{"compound": "Zr2Co", "space_group": "I4/mcm", "method": "DFT-r2SCAN", "calculated density [g/cm³]": 7.18, "decomposition energy (negative if stable) [meV/atom]": 46, "cohesive energy [eV per atom]": 5.54, "density of states at the Fermi energy [per eV per atom]": 0.85}
{"compound": "Ni3PaO6", "space_group": "R3", "method": "DFT-HSE06", "theoretical minimum direct band gap [eV]": 1.63, "theoretical electronic band gap E_g with SOC included [eV]": 1.49}
{"compound": "Sr3In2Sn", "space_group": "Cmmm", "method": "DFT-r2SCAN", "remark": "metallic, and in good metals electrons carry most of the heat", "Pugh's ratio B/G": 1.80, "longitudinal wave speed c_L [km/s]": 3.31, "transverse wave speed c_T [km/s]": 1.87, "average acoustic velocity [km/s]": 2.08, "θ_D [K]": 193, "minimum lattice thermal conductivity [W m-1 K-1]": 0.38}
{"compound": "ScHf4Ti", "space_group": "Amm2", "system": "+2.4% biaxial (100) strain at constant perpendicular cell length", "method": "DFT-r2SCAN", "softest optical mode frequency at q = 0 (negative if unstable) [cm^-1]": 92.45}